Simulation summary

PBEsol gives Hf2ZnN (R-3m) a density of states within about 0.2 eV of the Fermi energy of 0.425 states/eV per atom and a ⟨v_F⟩ of 4.317 10⁵ m/s.